Calculated properties

Calculations on Zn<sub>S</sub> in 4H-zinc(II) sulfide (space group P6<sub>3</sub>mc) (2a position (0, 0, 0.19), optimal growth conditions for forming this defect) with r2SCAN with HSE06 band edges (remark: further charges may be stable) yield a defect formation energy at the valence band maximum (q = +2) of -0.51 eV, a defect formation energy at the valence band maximum (q = +1) of 1.24 eV, a defect formation energy at the valence band maximum (q = 0) of 3.23 eV, a defect formation energy at the valence band maximum (q = -1) of 6.01 eV, a defect formation energy at the valence band maximum (q = -2) of 9.48 eV and a defect formation energy at the valence band maximum (q = -3) of 13.15 eV.